Simulation summary

Au₅W (P2/m) by r2SCAN+D3(BJ) (remark: doubtful: the cells may be in different spin or electronic states, so their differences needn't come from the stated change) → volume of the unit cell (Z = 1) 101.6 Å³, volume per atom 16.93 Å³
K₃Sb (P6₃/mmc) by BLYP+D3(BJ) → volume of the unit cell 316.2 Å³, number of formula units Z 2
C₁₁H₂₃N₃OS₂ (P-1) by r2SCAN+rVV10 → volume of the unit cell (Z = 2) 662.4 Å³
NiFeYGe₂ (I-4m2) by r2SCAN meta-GGA → volume of the unit cell (10 atoms) 163.2 Å³, volume per atom 16.32 Å³
PtK₂Te (P6₃/mmc) by r2SCAN meta-GGA → volume of the unit cell (Z = 2) 279.8 Å³
TiNa₂Cs₂Te₄ (C222) by PET-MAD-S 1.6+D3(BJ) (machine-learned potential) → volume of the unit cell (18 atoms) 731.6 Å³
AcLi₃As₂ (P-3m1) by DFT (PBEsol) → volume of the unit cell 119.2 Å³, number of atoms in the cell 6
RhAsS (Pmn21) by r2SCAN meta-GGA → volume of the unit cell (Z = 2) 100.9 Å³
WAgF₈ (P2₁) by r2SCAN+U → volume of the unit cell 282.4 Å³, number of atoms in the cell 20
CaC2-type GdC₂ by vdW-DF-cx → volume of the unit cell (6 atoms) 84.72 Å³
rock-salt ZrAs by r2SCAN meta-GGA → volume of the unit cell (8 atoms) 162.7 Å³, volume per atom 20.34 Å³
MnGe₄SSe₄ (R3m) by HSE06 hybrid DFT (remark: not the ground state) → volume of the unit cell (hexagonal axes) 665.4 Å³, number of atoms in the cell 30, volume per atom 22.18 Å³
Hf₂GeAs (P4/mmm) by r2SCAN meta-GGA → volume of the unit cell 79.04 Å³, number of formula units Z 1, volume per atom 19.76 Å³
HgPb₃Te₄ (P4/mmm) by GFN1-xTB (tight binding) → volume of the unit cell 236.7 Å³, number of atoms in the cell 8
Sn₂Zn₄Rh₈CdMg (I4/mmm) by optPBE-vdW → volume of the unit cell 488.7 Å³, number of formula units Z 2
InCu₄Ag (P-6m2) by DFT (PBEsol) → volume of the unit cell (Z = 1) 84.31 Å³